r2SCAN gives Ga2 La1 Zn3 (space group #12) a resistivity times mean free path along worst axis of 31.3 ×10⁻¹⁶ Ω m².
r2SCAN predicts that Cu3 La2 Ru1 (space group #8) has a resistivity times mean free path along worst axis of 40.0 ×10⁻¹⁶ Ω m².